Computed values

RuPd2Co3Si3 (Amm2) by PET-OMat-S (machine-learned potential) -> unit cell volume 225.1 Å³, number of formula units Z 2
SnF2 (I4mm) by r2SCAN -> unit cell volume 113.5 Å³, number of atoms in the cell 6
CsAlTeS (C2) by HSEsol -> unit cell volume (16 atoms) 581.3 Å³
Mo2CrMn (Fm-3m) by SCAN+rVV10 -> volume of the unit cell 211.2 Å³, number of formula units Z 4